{"compound": "AuSbSe", "space_group": "Cm, No. 8", "system": "300 K", "method": "r²SCAN+rVV10", "third-order anharmonic force in classically sampled thermal configurations as a percent of the harmonic force": 21, "percent 4-phonon contribution to τ⁻¹ of heat-carrying phonons": 13, "wave-like tunneling share of κL in percent": 1}